DFT results

Formula & Space group & Theory & Mean distance from Ag to its 12 nearest neighbours [Å] \\
\hline
RhAg$_5$Au$_3$ & Imm2 & DFT-r2SCAN & 2.886 \\